First-principles data

Formula, Symmetry, Method, Remark, Result
tetragonal Sr2PtN2, I4/mmm, r2SCAN meta-GGA, -, calculated density 6.93 g/cc
amorphous Al73B15Ca12 oxide, -, r2SCAN+rVV10, a learned potential made the glass, mass density (ρ) 2.986 g/cc; Young modulus 120.550 GPa; mean cationic coordination number ⟨CN⟩ 4.559; mean bond distance 1.864 Å; ΔEf -3.142 eV per atom
tetragonal Pb4SSe2Te, P-4m2, DFT (PBEsol), -, calculated density 6.011 g/cc; mean nearest-neighbour distance 2.918 Å; cell length a 4.883 Å; c 13.28 Å; mean distance between the lead site and the 4 closest atoms 2.956 Å
orthorhombic LaY2Ni, Pnma, r2SCAN meta-GGA, -, calculated density 5.52 g/cc; ΔE vs. competing phases 5 meV/atom; cohesive energy 4.40 eV per atom; electronic DOS g(EF) 0.66 per eV per atom
aluminum hafnium lanthanum oxynitride glass (Al0.67Hf0.17La0.16O0.76N0.55), -, r2SCAN+rVV10, a learned potential made the glass, mass density (ρ) 5.13 g/cc
monoclinic Rb2Ti2O5, C2/m, r2SCAN+U, -, calculated density 3.84 g/cc
"tin zinc indium oxide glass (Zn/(Sn+Zn+In) = 0.36, In/(Sn+Zn+In) = 0.26)", -, r2SCAN+rVV10, a learned potential made the glass, mass density (ρ) 6.49 g/cc
monoclinic Cu2MoO3, Pm, r2SCAN meta-GGA, -, calculated density 5.70 g/cc; ΔE vs. competing phases 48 meV/atom; cohesive energy 4.99 eV per atom; electronic DOS g(EF) 0.15 per eV per atom